DFT results

SrIr3Si2 [P6/mmm]; DFT-r2SCAN; energy above the ground-state hull: 21 meV atom⁻¹; cohesive energy E_c: 6.24 eV per atom; total density of states (TDOS) at E_F: 0.32 per eV per atom; Sommerfeld constant without mass enhancement: 4.56 mJ/(mol K²); volumetric mass density: 11.87 g/cc; heat of formation with spin-orbit effects included: -0.798 eV per atom
Y10Al3Bi3 [P-62m, #189]; DFT-r2SCAN; energy above the ground-state hull: 3 meV atom⁻¹; cohesive energy E_c: 4.32 eV per atom; total density of states (TDOS) at E_F: 0.57 per eV per atom; Sommerfeld constant without mass enhancement: 21.4 mJ/(mol K²); volumetric mass density: 5.83 g/cc; heat of formation with spin-orbit effects included: -0.623 eV per atom
La4CoBiSb [Cmcm, #63]; r²SCAN+rVV10; energy above the ground-state hull: 33 meV atom⁻¹; cohesive energy E_c: 4.73 eV per atom; total density of states (TDOS) at E_F: 0.73 per eV per atom; Sommerfeld constant without mass enhancement: 12.04 mJ/(mol K²); volumetric mass density: 7.19 g/cc; heat of formation with spin-orbit effects included: -0.826 eV per atom
ScPdAg2 [Pmmn, #59]; DFT-r2SCAN; energy above the ground-state hull: 6 meV atom⁻¹; cohesive energy E_c: 3.93 eV per atom; total density of states (TDOS) at E_F: 0.42 per eV per atom; Sommerfeld constant without mass enhancement: 3.96 mJ/(mol K²); volumetric mass density: 8.85 g/cc
TiV2Cr2 [Cmcm, #63]; DFT-r2SCAN; energy above the ground-state hull: 65 meV atom⁻¹; cohesive energy E_c: 4.15 eV per atom; total density of states (TDOS) at E_F: 0.99 per eV per atom; Sommerfeld constant without mass enhancement: 11.70 mJ/(mol K²); volumetric mass density: 6.12 g/cc
Th2ZrB6C3 [P6/mmm, #191]; DFT-r2SCAN; energy above the ground-state hull: 0.0 meV atom⁻¹; cohesive energy E_c: 7.14 eV per atom; total density of states (TDOS) at E_F: 0.26 per eV per atom; Sommerfeld constant without mass enhancement: 7.4 mJ/(mol K²); volumetric mass density: 7.96 g/cc; heat of formation with spin-orbit effects included: -0.667 eV per atom
MnAu6In [P4/mmm, #123]; DFT-r2SCAN; energy above the ground-state hull: 39 meV atom⁻¹; cohesive energy E_c: 3.43 eV per atom; total density of states (TDOS) at E_F: 0.35 per eV per atom; Sommerfeld constant without mass enhancement: 6.64 mJ/(mol K²); volumetric mass density: 15.79 g/cc; heat of formation with spin-orbit effects included: -0.161 eV per atom
Nb3Au2 [I4/mmm, #139]; DFT-r2SCAN; energy above the ground-state hull: 57 meV atom⁻¹; cohesive energy E_c: 5.36 eV per atom; total density of states (TDOS) at E_F: 0.58 per eV per atom; Sommerfeld constant without mass enhancement: 6.85 mJ/(mol K²); volumetric mass density: 12.74 g/cc; heat of formation with spin-orbit effects included: -0.168 eV per atom